Within r²SCAN, G-phase Ta₆Fe₁₆Si₇ (Fm3̄m, #225) is found to have an electronic density of states N(EF) with SO coupling of 0.56 per eV per atom and an atomization energy per atom with SOC of 5.53 eV/atom. Within GGA-PBEsol, MgCoAu2B (P4/mmm) (on the lattice of MgCoCu2B) is found to have a net spin moment of 0.11 μB per atom. NaAgHgBr₄ (Imma, #74) was studied in r²SCAN, where its electronic band gap at the r2SCAN level without SOC equals 1.17 eV. A (010)-oriented surface of β-TiCu₃ (top layer half a layer of Cu, then TiCu) was studied in r²SCAN, where its Cu surface-atom displacement along the outward normal, referenced to the slab center equals -0.18 Å.